Simulation summary

With DFT-r2SCAN, we obtain for Ca2PtO4 (space group Pbam, no. 55) a linear pressure coefficient of E_g of 5.2 meV/GPa, a computed bandgap volume deformation potential α_V of -0.68 eV, a computed direct-gap volume deformation potential a_V of -1.20 eV and a bulk modulus under hydrostatic loading of 131 GPa. Calculations on La2Ti2O5S2 (space group I4/mmm, no. 139) with DFT-r2SCAN yield a linear pressure coefficient of E_g of 7.4 meV/GPa, a computed bandgap volume deformation potential α_V of -0.90 eV, a computed direct-gap volume deformation potential a_V of -0.90 eV and a bulk modulus under hydrostatic loading of 122 GPa. Calculations on Ba2InGaO5 (space group Imma, no. 74) with DFT-r2SCAN yield a linear pressure coefficient of E_g of 34.5 meV/GPa, a computed bandgap volume deformation potential α_V of -3.79 eV, a computed direct-gap volume deformation potential a_V of -3.79 eV and a bulk modulus under hydrostatic loading of 110 GPa. Calculations on C18H19N (space group C2) with r2SCAN+rVV10 yield a linear pressure coefficient of E_g of -67.5 meV/GPa, a computed bandgap volume deformation potential α_V of 0.70 eV, a computed direct-gap volume deformation potential a_V of 0.63 eV and a bulk modulus under hydrostatic loading of 10.3 GPa. Calculations on RbY3F10 (space group Fm-3m, no. 225) with DFT-r2SCAN yield a linear pressure coefficient of E_g of 0.2 meV/GPa, a computed bandgap volume deformation potential α_V of -0.02 eV, a computed direct-gap volume deformation potential a_V of -0.02 eV and a bulk modulus under hydrostatic loading of 95.8 GPa. With r2SCAN+rVV10, we obtain for Ba5GeBi2 (space group Pnma, no. 62) a linear pressure coefficient of E_g of 28.8 meV/GPa, a computed bandgap volume deformation potential α_V of -0.71 eV, a computed direct-gap volume deformation potential a_V of -1.15 eV and a bulk modulus under hydrostatic loading of 24.8 GPa. Calculations on Cr2VMoO6 (space group R3, no. 146) with r2SCAN+U yield a linear pressure coefficient of E_g of -6.1 meV/GPa, a computed bandgap volume deformation potential α_V of 1.36 eV, a computed direct-gap volume deformation potential a_V of 1.32 eV, a logarithmic volume derivative of the magnetic moment of 0.34 and a bulk modulus under hydrostatic loading of 221 GPa. Calculations on Ba2BiScO5 (space group Cmc21, no. 36) with DFT-r2SCAN yield a linear pressure coefficient of E_g of -22.7 meV/GPa, a computed bandgap volume deformation potential α_V of 1.67 eV, a computed direct-gap volume deformation potential a_V of 1.25 eV and a bulk modulus under hydrostatic loading of 73.6 GPa. Calculations on olivine-type Ca2SiSe4 with r2SCAN+rVV10 yield a linear pressure coefficient of E_g of 12.7 meV/GPa, a computed bandgap volume deformation potential α_V of -0.49 eV, a computed direct-gap volume deformation potential a_V of -0.46 eV and a bulk modulus under hydrostatic loading of 38.9 GPa. Calculations on C6H16Br4N2Pb (space group P21/c) with r2SCAN+rVV10 yield a linear pressure coefficient of E_g of -43.7 meV/GPa, a computed bandgap volume deformation potential α_V of 0.62 eV, a computed direct-gap volume deformation potential a_V of 0.62 eV and a bulk modulus under hydrostatic loading of 14.2 GPa. With r2SCAN+U, we obtain for BaTi4O6 (space group Pmm2, no. 25) a linear pressure coefficient of E_g of -11.9 meV/GPa, a computed bandgap volume deformation potential α_V of 2.08 eV, a computed direct-gap volume deformation potential a_V of 1.47 eV, a logarithmic volume derivative of the magnetic moment of 1.77 and a bulk modulus under hydrostatic loading of 174 GPa. With r2SCAN+rVV10, we obtain for Cs2ZnBr4 (space group Pnma, no. 62) a linear pressure coefficient of E_g of 44.9 meV/GPa, a computed bandgap volume deformation potential α_V of -0.65 eV, a computed direct-gap volume deformation potential a_V of -0.65 eV and a bulk modulus under hydrostatic loading of 14.6 GPa.